Computed values

triclinic K2Cu3Ge5O14 [P-1]
functional: PBEsol+DMFT at 600 K
DMFT magnetic-ion character of the band-edge states (lesser of the two edge values, 0 if there is no gap or a broad band defines it): 53 %

tetragonal lanthanum cobalt germanide (LaCo2Ge2) [I4/mmm]
functional: PBEsol+DMFT at 600 K with a fixed double counting
DMFT magnetic-ion character of the band-edge states (lesser of the two edge values, 0 if there is no gap or a broad band defines it): 0.00 %

hexagonal Fe4Ru3Pd intermetallic [P-6m2], double counting: fixed, kelvin: 600
functional: r2SCAN+DMFT at 600 K with a fixed double counting
DMFT magnetic-ion character of the band-edge states (lesser of the two edge values, 0 if there is no gap or a broad band defines it): 0.00 %

MAB phase Mn2AlB2 [Cmmm], j: 1.0, double counting: fixed, kelvin: 600
functional: PBEsol+DMFT at 600 K with J = 1 eV and a fixed double counting
DMFT magnetic-ion character of the band-edge states (lesser of the two edge values, 0 if there is no gap or a broad band defines it): 0.00 %

LiCo3Ni4H2 [P-3m1], double counting: fixed, bands: r2scan, kelvin: 600
functional: r2SCAN+DMFT at 600 K with a fixed double counting
DMFT magnetic-ion character of the band-edge states (lesser of the two edge values, 0 if there is no gap or a broad band defines it): 0.00 %

tetragonal Mn3Pd intermetallic [P4/mmm]
functional: PBEsol+DMFT at 600 K with a fixed double counting
DMFT magnetic-ion character of the band-edge states (lesser of the two edge values, 0 if there is no gap or a broad band defines it): 0.00 %
DMFT lasting moment m averaged over the Mn sites: 3.70 Bohr magnetons

orthorhombic magnesium chromium vanadium oxide (MgCrVO4) [Imma], double counting: following, kelvin: 600
functional: r2SCAN+DMFT at 600 K
DMFT magnetic-ion character of the band-edge states (lesser of the two edge values, 0 if there is no gap or a broad band defines it): 80 %

orthorhombic strontium vanadium oxide (Sr5V6O18) [Cmmm], double counting: following, bands: pbesol, kelvin: 600
functional: PBEsol+DMFT at 600 K
DMFT magnetic-ion character of the band-edge states (lesser of the two edge values, 0 if there is no gap or a broad band defines it): 0.00 %

tetragonal LaNiAl6 intermetallic [P4/mmm]
functional: r2SCAN+DMFT at 600 K with a fixed double counting
DMFT magnetic-ion character of the band-edge states (lesser of the two edge values, 0 if there is no gap or a broad band defines it): 0.00 %

tetragonal magnesium cobalt nickel silicide (MgCo4NiSi2) [P4/mmm], double counting: fixed, bands: pbesol, kelvin: 600
functional: PBEsol+DMFT at 600 K with a fixed double counting
DMFT magnetic-ion character of the band-edge states (lesser of the two edge values, 0 if there is no gap or a broad band defines it): 0.00 %

tetragonal barium lanthanum vanadium oxide (BaLaV2O6) [P4/mmm], j: 0.32, double counting: following, bands: r2scan, kelvin: 600
functional: r2SCAN+DMFT at 600 K with J = 0.32 eV
DMFT magnetic-ion character of the band-edge states (lesser of the two edge values, 0 if there is no gap or a broad band defines it): 0.00 %

tetragonal chromium thorium nitride (CrTh2N4) [I4/mmm], double counting: following, bands: pbesol, kelvin: 600
functional: PBEsol+DMFT at 600 K
DMFT magnetic-ion character of the band-edge states (lesser of the two edge values, 0 if there is no gap or a broad band defines it): 0.00 %

trigonal scandium titanium niobium sulfide (ScTi2Nb5S12) [P321], double counting: fixed, bands: pbesol, kelvin: 600
functional: PBEsol+DMFT at 600 K with a fixed double counting
DMFT magnetic-ion character of the band-edge states (lesser of the two edge values, 0 if there is no gap or a broad band defines it): 0.00 %

cubic perovskite BaNbO3, double counting: following, bands: pbesol, kelvin: 600
functional: PBEsol+DMFT at 600 K with no U on the anions
DMFT magnetic-ion character of the band-edge states (lesser of the two edge values, 0 if there is no gap or a broad band defines it): 0.00 %

hexagonal Hf5CoSn3 intermetallic [P6_3/mcm]
functional: PBEsol+DMFT at 600 K with a fixed double counting
DMFT magnetic-ion character of the band-edge states (lesser of the two edge values, 0 if there is no gap or a broad band defines it): 0.00 %

tetragonal chromium niobium oxide (CrNb6O4) [I4mm], u: 5.7, double counting: following, bands: pbesol, kelvin: 600
functional: PBEsol+DMFT at 600 K with U = 5.7 eV
DMFT magnetic-ion character of the band-edge states (lesser of the two edge values, 0 if there is no gap or a broad band defines it): 0.00 %